Computed values

crystal, symmetry, system, method, lowest q = 0 optical phonon frequency ν_opt (minus sign if imaginary) [cm^-1]
BaIn2O2, I4_1/amd, -, HSE06 hybrid DFT, -305.3
NpN (neptunium nitride), P6_3/mmc, -, DFT (PBEsol), 44.94
GeBi2Se4, R-3m, P = 1 GPa, DFT-LDA, 38.34
TlGaSSe, P6_3mc, "(0001) in-plane biaxial strain of +3.6%, no out-of-plane cell relaxation", PET-MAD-S 1.6+D3(BJ) (machine-learned potential), 16.05